Simulation summary

According to r2SCAN+rVV10, Cu2Ra4O4IBr (P2/m, #10) has a cell volume of 345.0 Å³ and a number of formula units Z of 1.
According to r2SCAN meta-GGA, TiN (R3m) has a cell volume (hexagonal axes, Z = 6) of 115.1 Å³.
According to HSE03+SOC, Zr4N3O (Cmmm, #65) has a cell volume of 191.0 Å³, a number of formula units Z of 2 and a volume per atom of 11.94 Å³.
According to r2SCAN meta-GGA, Al3Ti3C (Fd-3m, #227) has a cell volume of 1604 Å³ and a number of formula units Z of 16.
At the rev-vdW-DF2 level, As2Te3 (C2/m, #12) shows a cell volume of 276.1 Å³ and a number of formula units Z of 2.
According to SevenNet-0 (machine-learned potential), ordered PbS0.5Se0.5 (P4/mmm, #123) has a cell volume (4 atoms) of 114.3 Å³.
According to optB88-vdW, CsH2PO4 (P21/m) has a cell volume (Z = 2) of 228.6 Å³.
According to r2SCAN meta-GGA, PtZrGe (F-43m, #216) has a cell volume (Z = 4) of 234.8 Å³.
At the r2SCAN meta-GGA level, Ag32MoY31 (Im-3m, #229) shows a cell volume of 3020 Å³ and a number of formula units Z of 2.
At the r2SCAN meta-GGA level, Pd12Mn3Nb (P4/mmm, #123) shows a cell volume of 239.5 Å³ and a number of atoms in the cell of 16.
According to MACE-MPA-0 (machine-learned potential), CdMn5S (P4/mmm, #123) has a cell volume of 97.21 Å³, a number of formula units Z of 1 and a volume per atom of 13.89 Å³.
At the r2SCAN meta-GGA level, MoPt15Se16 (Fmm2, #42) shows a cell volume (Z = 4) of 2792 Å³.
According to r2SCAN meta-GGA, HfZr6In (P-6m2) has a cell volume of 183.2 Å³ and a number of formula units Z of 1.
According to r2SCAN meta-GGA, MgSeO4 (I-4) has a cell volume (Z = 2) of 222.1 Å³.
According to r2SCAN meta-GGA, Sc2Mg2Ag2CdTl (P-4m2) has a cell volume (8 atoms) of 161.4 Å³.
At the PET-OMat-S (machine-learned potential) level, SrCsI3 (Cmcm, #63) shows a cell volume (Z = 4) of 1007 Å³.
According to MEAM (force field), Ni2Co2Fe3Mn (Amm2, #38) has a cell volume (Z = 2) of 183.7 Å³ and a volume per atom of 11.48 Å³.
According to r2SCAN meta-GGA, CrLaOS2 (Pnma, #62) has a cell volume (Z = 4) of 353.6 Å³.
According to SG4, CuZr4 (I4/mmm, #139) has a cell volume of 201.2 Å³ and a number of formula units Z of 2.
According to rVV10, MgGe3O4 (I4mm, #107) has a cell volume of 242.6 Å³ and a number of formula units Z of 2.
According to PBEsol+U, La3Pt2AuIn3 (P-62m) has a cell volume of 212.1 Å³ and a number of atoms in the cell of 9.
According to r2SCAN meta-GGA, Nb (Im-3m) has a cell volume (2 atoms) of 36.57 Å³.
At the r2SCAN meta-GGA level, VO5As (P4/n, #85) shows a cell volume of 167.3 Å³, a number of atoms in the cell of 14 and a volume per atom of 11.95 Å³.
At the DFT (PBE) level, zircon-type ScPO4 (I41/amd, #141) shows a cell volume of 258.3 Å³ and a number of atoms in the cell of 24.
At the DFT (PBE) level, Zn2MgN2 (P-3m1, #164) shows a cell volume of 56.34 Å³ and a number of atoms in the cell of 5.
At the optB86b-vdW level, Pt6YB2 (P6/mmm, #191) shows a cell volume of 147.7 Å³, a number of formula units Z of 1 and a volume per atom of 16.41 Å³.
At the MACE-MPA-0 (machine-learned potential) level, SnAuNi2 (Cmcm, #63) shows a cell volume (16 atoms) of 237.4 Å³ and a volume per atom of 14.84 Å³.
At the r2SCAN+rVV10 level, pilsenite (Bi4Te3) shows a cell volume (hexagonal axes) of 727.4 Å³ and a number of atoms in the cell of 21.
At the r2SCAN+rVV10 level, CuAl3O2N2 (P-3m1) shows a cell volume (Z = 1) of 72.08 Å³.
According to r2SCAN meta-GGA, MgHgC4N4S4 (I-4) has a cell volume of 570.3 Å³ and a number of formula units Z of 2.
According to r2SCAN meta-GGA, NdB3O6 (C2/c) has a cell volume (40 atoms) of 405.6 Å³.
According to PBE+D3(BJ), CuTe (Fm-3m) has a cell volume (Z = 4) of 162.2 Å³.